{"compound": "BaCu2Ga2", "space_group": "I4/mmm", "method": "DFT-r2SCAN", "σ_abs/V for a small spherical nanoparticle in water at λ = 400–700 nm [μm²/μm³]": 24, "σ_abs/V for a small spherical nanoparticle in water at λ = 700–1350 nm [μm²/μm³]": 5.3}